V4Fe5Ga (P4/mmm)
functional: LDA
remark: other calculations of this phase find no net moment
total magnetic moment per formula unit: 2.22 μB

Mn2CoWO6 (R3)
functional: r2SCAN
remark: other calculations of this phase find no net moment
total magnetic moment per formula unit: 7.0 μB

InMo3Re3Te6Se2 (R3)
functional: r2SCAN+rVV10
total magnetic moment per formula unit: 0.00 μB

LaCeNi2Bi2 (P-4m2)
functional: HSE06
remark: another spin order may be lower
total magnetic moment per formula unit: 1.00 μB